{"formula": "GaZn2Pd4Ca", "sg": "R-3m", "xc": "r2SCAN", "450 nm reflectance [%]": 47, "550 nm reflectance [%]": 56, "633 nm reflectance [%]": 65, "650 nm reflectance [%]": 66}
{"formula": "Zn4PtPd15", "sg": "P4/mmm", "xc": "r2SCAN", "450 nm reflectance [%]": 62, "550 nm reflectance [%]": 64, "633 nm reflectance [%]": 67, "650 nm reflectance [%]": 68}
{"formula": "Zn2RuMgY4", "sg": "R-3m", "xc": "r2SCAN", "450 nm reflectance [%]": 52, "550 nm reflectance [%]": 49, "633 nm reflectance [%]": 49, "650 nm reflectance [%]": 49}
{"formula": "In2Mg2LaSr2", "sg": "R-3m", "xc": "r2SCAN", "450 nm reflectance [%]": 53, "550 nm reflectance [%]": 58, "633 nm reflectance [%]": 53, "650 nm reflectance [%]": 51}
{"formula": "Au2Pd3Mg3", "sg": "Pmmm", "xc": "r2SCAN", "450 nm reflectance [%]": 58, "550 nm reflectance [%]": 61, "633 nm reflectance [%]": 67, "650 nm reflectance [%]": 68}
{"formula": "PdNbHf", "sg": "P4/nmm", "xc": "r2SCAN", "450 nm reflectance [%]": 50, "550 nm reflectance [%]": 53, "633 nm reflectance [%]": 55, "650 nm reflectance [%]": 55}
{"formula": "PtSc3", "sg": "Pnma", "xc": "r2SCAN", "450 nm reflectance [%]": 44, "550 nm reflectance [%]": 53, "633 nm reflectance [%]": 55, "650 nm reflectance [%]": 55}
{"formula": "Sc3HfNi4", "sg": "I4/mmm", "xc": "r2SCAN", "450 nm reflectance [%]": 37, "550 nm reflectance [%]": 35, "633 nm reflectance [%]": 35, "650 nm reflectance [%]": 36}
{"formula": "Pt2PdSc3", "sg": "P-3m1", "xc": "r2SCAN", "450 nm reflectance [%]": 18, "550 nm reflectance [%]": 52, "633 nm reflectance [%]": 59, "650 nm reflectance [%]": 62}
{"formula": "Pd5GeAs", "sg": "P4/mmm", "xc": "r2SCAN", "450 nm reflectance [%]": 55, "550 nm reflectance [%]": 63, "633 nm reflectance [%]": 67, "650 nm reflectance [%]": 65}
{"formula": "Pt2RhFe", "sg": "P4/mmm", "xc": "r2SCAN", "450 nm reflectance [%]": 70, "550 nm reflectance [%]": 70, "633 nm reflectance [%]": 68, "650 nm reflectance [%]": 68}
{"formula": "Ga2Rh9W", "sg": "P4/mmm", "xc": "r2SCAN", "450 nm reflectance [%]": 66, "550 nm reflectance [%]": 66, "633 nm reflectance [%]": 63, "650 nm reflectance [%]": 64}
{"formula": "SnCa2", "sg": "P6_3/mmc", "xc": "r2SCAN", "450 nm reflectance [%]": 52, "550 nm reflectance [%]": 60, "633 nm reflectance [%]": 53, "650 nm reflectance [%]": 52}